First-principles data

## Rb2Pd3S4 (Fmmm, #69)
r²SCAN results
conventional cell volume (36 atoms): 900.0 Å³

## LaTh2 (R-3m, #166)
r²SCAN results
unit cell volume (hexagonal axes, Z = 6): 604.3 Å³

## SrCeO3 (P3m1, #156)
CHGNet 0.3.0 (machine-learned potential) results
cell volume V: 79.06 Å³
number of formula units Z: 1
volume per atom: 15.81 Å³

## PdGeTeO6 (P-31c, #163)
r²SCAN results
volume of the unit cell: 205.7 Å³
number of atoms in the cell: 18

## Dy2BiO2 (I4/mmm)
PBEsol results
volume of the conventional unit cell: 197.9 Å³
number of formula units Z: 2

## LiCa2AsO (P4/mmm)
PBEsol results
unit cell volume (5 atoms): 87.36 Å³

## TlBiSTe (R3m, #160)
r²SCAN results
cell volume (hexagonal axes): 378.3 Å³
number of formula units Z: 3

## Ta2S (P4/nmm, #129)
r²SCAN results
unit-cell volume: 104.3 Å³
number of atoms in the cell: 6

## SrCa3Al3Si5 (Pmm2, #25)
r²SCAN results
unit-cell volume (12 atoms): 265.6 Å³

## Zr4RhSi (I422, #97)
r²SCAN results
cell volume: 233.8 Å³
number of atoms in the cell: 12
volume per atom: 19.48 Å³

## Ba2SrNP (P4/mmm, #123)
HISS+SOC results
unit cell volume: 145.5 Å³
number of formula units Z: 1

## RbAg3Te2 (C2/m, #12)
r²SCAN+rVV10 results
volume of the conventional unit cell: 673.7 Å³
number of formula units Z: 4

## HfCuZn2 (Cmcm, #63)
r²SCAN results
volume of the conventional unit cell: 241.3 Å³
number of formula units Z: 4
volume per atom: 15.08 Å³

## perovskite EuTiO3 (Pm-3m, #221)
r²SCAN results
unit cell volume: 59.30 Å³
number of formula units Z: 1

## PdCu2In (P4/mmm)
PBEsol results
conventional cell volume: 57.27 Å³
number of atoms in the cell: 4

## Sn2PtS6 (C2/m, #12)
r²SCAN+D3(BJ) results
unit cell volume (18 atoms): 388.8 Å³

## K4Na2BiSb (P-6m2, #187)
r²SCAN+rVV10 results
volume of the conventional unit cell: 302.1 Å³
number of formula units Z: 1

## Cs2Se5 (C2/m, #12)
PBEsol results
conventional cell volume (Z = 2): 456.6 Å³

## δ-NaAsSe2
r²SCANh results
conventional cell volume: 1718 Å³
number of formula units Z: 16
volume per atom: 26.84 Å³

## Hf3TiO8 (C2/m)
PET-OMAD-S (machine-learned potential) results
unit-cell volume: 284.1 Å³
number of formula units Z: 2

## AlAsS3Se (P1, #1)
r²SCAN results
unit cell volume: 151.5 Å³
number of atoms in the cell: 6
volume per atom: 25.25 Å³

## TaNbCN (Imm2)
MACE-MPA-0 (machine-learned potential) results
conventional cell volume: 90.52 Å³
number of atoms in the cell: 8

## ZrFeRhGa (F-43m, #216)
vdW-DF3-opt1 results
unit cell volume (16 atoms): 230.2 Å³

## Ga (P-1, #2)
SG4 results
conventional cell volume: 53.28 Å³
number of atoms in the cell: 3
volume per atom: 17.76 Å³